[optB88-vdW] As3 Nb4 Rh4 Sb1 (space group P-43m): unit cell volume = 223.7 Å³, number of formula units Z = 1, volume per atom = 18.64 Å³
[PET-OMat-S (machine-learned potential)] Te3 Ti2 (space group P-31c): unit cell volume (20 atoms) = 512.5 Å³, volume per atom = 25.63 Å³
[r2SCAN+U] Cu1 Gd1 O8 W2 (space group P2/c): cell volume V (24 atoms) = 297.1 Å³
[r2SCAN+SOC] N1 Ta1 (space group I4_1md): unit cell volume (8 atoms) = 86.09 Å³, volume per atom = 10.76 Å³
[GGA-PBE] Dy2 Mn2 Si3 Tm1 (space group Cmcm): unit-cell volume = 606.7 Å³, number of formula units Z = 4
[PBE+D3] Ga1 Se1 Te1 Tl1 (space group P-6m2): conventional cell volume (8 atoms) = 252.6 Å³
[r²SCAN] Mo1 Nb4 Re1 (space group Cmmm): conventional cell volume = 203.1 Å³, number of formula units Z = 2
[GGA-PBEsol] Al1 Ga1 Hf1 Mg1 O6 (space group R3): volume of the conventional unit cell (hexagonal axes) = 304.4 Å³, number of formula units Z = 3, volume per atom = 10.15 Å³